Calculated properties

Formula, Space group, Theory, Magnitude of CQ(Mn) [MHz], Frequency of the uppermost Mn NQR line [MHz]
Ca2MnPd3Ge4, P-4m2, r²SCAN, 10.7, 3.20